First-principles data

According to r2SCAN, B2 Ge1 Mg2 Ru5 in P4/mbm, no. 127 has an electrons per atom (filled shells, B 2p) of 2.5 and a band centre from the Fermi level (filled shells, B 2p) of -4.19 eV.
According to r2SCAN, Mg5 Rh6 W1 in Immm, no. 71 has an electrons per atom (filled shells, W 5d) of 4.7, a band centre from the Fermi level (filled shells, W 5d) of -3.79 eV, an electrons per atom (filled shells, Rh 4d) of 8.7 and a band centre from the Fermi level (filled shells, Rh 4d) of -2.43 eV.
According to r2SCAN, YNbRu2 in Fm-3m has an electrons per atom (filled shells, Y 4d) of 2.2, a band centre from the Fermi level (filled shells, Y 4d) of -2.99 eV, an electrons per atom (filled shells, Nb 4d) of 3.9, a band centre from the Fermi level (filled shells, Nb 4d) of -2.86 eV, an electrons per atom (filled shells, Ru 4d) of 7.3 and a band centre from the Fermi level (filled shells, Ru 4d) of -2.72 eV.
At the r²SCAN+rVV10 level, C10H18FNO3 in P2_1, no. 4 shows an electrons per atom (filled shells, N 2p) of 3.5, a band centre from the valence band top (filled shells, N 2p) of -4.65 eV, an electrons per atom (filled shells, F 2p) of 5.4 and a band centre from the valence band top (filled shells, F 2p) of -4.63 eV.
According to r2SCAN, Ba2 Ga3 In6 in P-62m, no. 189 has an electrons per atom (filled shells, Ga 4s) of 1.2, a band centre from the Fermi level (filled shells, Ga 4s) of -6.58 eV, an electrons per atom (filled shells, Ga 4p) of 2.4 and a band centre from the Fermi level (filled shells, Ga 4p) of -3.07 eV.
At the r2SCAN level, La1 Ni9 Y2 in R-3m, no. 166 shows an electrons per atom (filled shells, La 5d) of 2.6, a band centre from the Fermi level (filled shells, La 5d) of -2.89 eV, an electrons per atom (filled shells, La 4f) of 0.3, a band centre from the Fermi level (filled shells, La 4f) of -1.91 eV, an electrons per atom (filled shells, Y 4d) of 2.3 and a band centre from the Fermi level (filled shells, Y 4d) of -2.62 eV.
According to r²SCAN+rVV10, SrScInBr6 in P-31c has an electrons per atom (filled shells, Sc 3d) of 1.5, an electrons per atom (filled shells, In 5s) of 1.9, a band centre from the valence band top (filled shells, In 5s) of -2.36 eV, an electrons per atom (filled shells, In 5p) of 0.8, an electrons per atom (filled shells, Br 4p) of 5.5 and a band centre from the valence band top (filled shells, Br 4p) of -2.62 eV.
According to r²SCAN+U, Br6 Cs2 Ga1 Np1 in C2/m, no. 12 has an electrons per atom (filled shells, Cs 5p) of 6.0, a band centre from the valence band top (filled shells, Cs 5p) of -8.28 eV, an electrons per atom (filled shells, Ga 4s) of 1.9, a band centre from the valence band top (filled shells, Ga 4s) of -3.50 eV, an electrons per atom (filled shells, Ga 4p) of 0.9 and an electrons per atom (filled shells, Np 6d) of 1.8.
At the r²SCAN+rVV10 level, Sb2 Sr1 in Cmm2, no. 35 shows an electrons per atom (filled shells, Sb 5s) of 1.8, a band centre from the Fermi level (filled shells, Sb 5s) of -9.39 eV, an electrons per atom (filled shells, Sb 5p) of 3.8 and a band centre from the Fermi level (filled shells, Sb 5p) of -2.74 eV.
At the r²SCAN+U level, Ca1 Cr1 F4 in I4/mcm, no. 140 shows an electrons per atom (filled shells, Cr 3d) of 4.3, a band centre from the valence band top (filled shells, Cr 3d) of -1.18 eV, an electrons per atom (filled shells, F 2p) of 5.7 and a band centre from the valence band top (filled shells, F 2p) of -5.39 eV.
According to r2SCAN, Sn3 Te1 Zr5 in P6_3/mcm, no. 193 has an electrons per atom (filled shells, Zr 4d) of 3.2, a band centre from the Fermi level (filled shells, Zr 4d) of -2.00 eV, an electrons per atom (filled shells, Sn 5s) of 1.3, a band centre from the Fermi level (filled shells, Sn 5s) of -7.94 eV, an electrons per atom (filled shells, Sn 5p) of 3.0 and a band centre from the Fermi level (filled shells, Sn 5p) of -2.71 eV.
At the r2SCAN level, Al1 Sc1 Y1 Zn1 in F-43m, no. 216 shows an electrons per atom (filled shells, Al 3p) of 2.7 and a band centre from the Fermi level (filled shells, Al 3p) of -1.96 eV.
According to r2SCAN, C3 Ge3 Nb2 Ta4 in C2/c, no. 15 has an electrons per atom (filled shells, Ge 4p) of 2.8, a band centre from the Fermi level (filled shells, Ge 4p) of -3.44 eV, an electrons per atom (filled shells, C 2p) of 3.2 and a band centre from the Fermi level (filled shells, C 2p) of -5.02 eV.
According to r²SCAN+rVV10, C11H19NO4 in P1, no. 1 has an electrons per atom (filled shells, N 2p) of 3.5 and a band centre from the valence band top (filled shells, N 2p) of -4.38 eV.
At the r²SCAN+U level, As2 Fe1 O7 Rb1 in P-1, no. 2 shows an electrons per atom (filled shells, As 4p) of 1.2, a band centre from the valence band top (filled shells, As 4p) of -4.66 eV, an electrons per atom (filled shells, O 2p) of 5.0 and a band centre from the valence band top (filled shells, O 2p) of -2.33 eV.
At the r²SCAN+U level, F8 In2 Mn1 in C2/m, no. 12 shows an electrons per atom (filled shells, Mn 3d) of 5.1, a band centre from the valence band top (filled shells, Mn 3d) of -1.81 eV, an electrons per atom (filled shells, In 5s) of 0.4, a band centre from the valence band top (filled shells, In 5s) of -7.08 eV, an electrons per atom (filled shells, In 5p) of 0.5 and a band centre from the valence band top (filled shells, In 5p) of -5.44 eV.
At the r²SCAN+rVV10 level, Cl3 K1 Tl2 in Immm, no. 71 shows an electrons per atom (filled shells, K 3p) of 6.0, a band centre from the valence band top (filled shells, K 3p) of -12.23 eV, an electrons per atom (filled shells, Tl 6s) of 1.9, a band centre from the valence band top (filled shells, Tl 6s) of -3.37 eV, an electrons per atom (filled shells, Tl 6p) of 0.8 and an electrons per atom (filled shells, Cl 3p) of 5.6.
At the r2SCAN level, Bi2MgO4 in P42/mbc shows an electrons per atom (filled shells, Bi 6s) of 1.6, a band centre from the valence band top (filled shells, Bi 6s) of -8.22 eV, an electrons per atom (filled shells, Bi 6p) of 1.6, a band centre from the valence band top (filled shells, Bi 6p) of -3.11 eV, an electrons per atom (filled shells, O 2p) of 5.1 and a band centre from the valence band top (filled shells, O 2p) of -2.15 eV.
At the r2SCAN level, Ca1 Ge2 in P-3m1, no. 164 shows an electrons per atom (filled shells, Ge 4s) of 1.5, a band centre from the Fermi level (filled shells, Ge 4s) of -9.14 eV, an electrons per atom (filled shells, Ge 4p) of 3.1 and a band centre from the Fermi level (filled shells, Ge 4p) of -3.49 eV.
At the r2SCAN level, O6 Sn1 Te1 Yb1 in P312, no. 149 shows an electrons per atom (filled shells, Yb 5d) of 0.8, a band centre from the Fermi level (filled shells, Yb 5d) of -6.24 eV, an electrons per atom (filled shells, Yb 4f) of 13.5, a band centre from the Fermi level (filled shells, Yb 4f) of -0.75 eV, an electrons per atom (filled shells, Sn 5s) of 0.7 and a band centre from the Fermi level (filled shells, Sn 5s) of -9.60 eV.
According to r2SCAN, Ge2 N1 V4 in Pbam, no. 55 has an electrons per atom (filled shells, N 2p) of 4.1 and a band centre from the Fermi level (filled shells, N 2p) of -6.26 eV.
According to r²SCAN+rVV10, LaFeB in P4/nmm has an electrons per atom (filled shells, B 2p) of 2.5 and a band centre from the Fermi level (filled shells, B 2p) of -2.82 eV.
According to r2SCAN, Ca3 Rh2 Zn9 in Immm, no. 71 has an electrons per atom (filled shells, Rh 4d) of 8.9, a band centre from the Fermi level (filled shells, Rh 4d) of -2.17 eV, an electrons per atom (filled shells, Zn 3d) of 10 and a band centre from the Fermi level (filled shells, Zn 3d) of -7.41 eV.
At the r²SCAN+U level, ordered Sr3.5Ca0.5MnFe3O12 in Amm2, no. 38 shows an electrons per atom (filled shells, Mn 3d) of 4.8, a band centre from the Fermi level (filled shells, Mn 3d) of -3.96 eV, an electrons per atom (filled shells, Fe 3d) of 5.6, a band centre from the Fermi level (filled shells, Fe 3d) of -5.96 eV, an electrons per atom (filled shells, O 2p) of 5.1 and a band centre from the Fermi level (filled shells, O 2p) of -2.51 eV.
At the r2SCAN level, In6 Sn5 Sr3 in Pmmn, no. 59 shows an electrons per atom (filled shells, In 5s) of 1.3, a band centre from the Fermi level (filled shells, In 5s) of -5.46 eV, an electrons per atom (filled shells, In 5p) of 2.1, a band centre from the Fermi level (filled shells, In 5p) of -3.46 eV, an electrons per atom (filled shells, Sn 5s) of 1.5 and a band centre from the Fermi level (filled shells, Sn 5s) of -7.33 eV.
At the r²SCAN+rVV10 level, Cs2 Cu2 Pa1 Se4 in C2/m, no. 12 shows an electrons per atom (filled shells, Cs 5p) of 6.0, a band centre from the valence band top (filled shells, Cs 5p) of -9.85 eV, an electrons per atom (filled shells, Cu 3d) of 9.8, a band centre from the valence band top (filled shells, Cu 3d) of -2.46 eV, an electrons per atom (filled shells, Pa 6d) of 2.5 and an electrons per atom (filled shells, Pa 5f) of 1.9.
According to r2SCAN, H2 O6 Os1 Rb3 in P2_1/m, no. 11 has an electrons per atom (filled shells, Rb 4p) of 6.0, a band centre from the valence band top (filled shells, Rb 4p) of -10.70 eV, an electrons per atom (filled shells, Os 5d) of 4.8, a band centre from the valence band top (filled shells, Os 5d) of -6.26 eV, an electrons per atom (filled shells, O 2p) of 4.9 and a band centre from the valence band top (filled shells, O 2p) of -3.62 eV.
According to r²SCAN+rVV10, PbSnCl6 in R-3 has an electrons per atom (filled shells, Pb 6s) of 2.0, a band centre from the valence band top (filled shells, Pb 6s) of -5.84 eV, an electrons per atom (filled shells, Pb 6p) of 1.2, an electrons per atom (filled shells, Sn 5s) of 1.1, a band centre from the valence band top (filled shells, Sn 5s) of -8.11 eV and an electrons per atom (filled shells, Sn 5p) of 1.8.
According to r2SCAN, K2Nd(NO3)5·2H2O in Fdd2, no. 43 has an electrons per atom (filled shells, H 1s) of 0.4, a band centre from the valence band top (filled shells, H 1s) of -6.47 eV, an electrons per atom (filled shells, O 2p) of 4.5 and a band centre from the valence band top (filled shells, O 2p) of -2.99 eV.
According to r²SCAN+rVV10, Rb3 Te8 Th1 Y3 in R-3m, no. 166 has an electrons per atom (filled shells, Te 5s) of 1.7, a band centre from the valence band top (filled shells, Te 5s) of -9.94 eV, an electrons per atom (filled shells, Te 5p) of 4.7 and a band centre from the valence band top (filled shells, Te 5p) of -1.56 eV.
At the r2SCAN level, Y3Pd5Al in Imma shows an electrons per atom (filled shells, Y 4d) of 1.9, a band centre from the Fermi level (filled shells, Y 4d) of -2.49 eV, an electrons per atom (filled shells, Pd 4d) of 9.3, a band centre from the Fermi level (filled shells, Pd 4d) of -3.30 eV, an electrons per atom (filled shells, Al 3p) of 2.2 and a band centre from the Fermi level (filled shells, Al 3p) of -3.14 eV.
According to r2SCAN, Au5 La1 Sc4 in P4/mmm, no. 123 has an electrons per atom (filled shells, Au 5d) of 9.6 and a band centre from the Fermi level (filled shells, Au 5d) of -5.14 eV.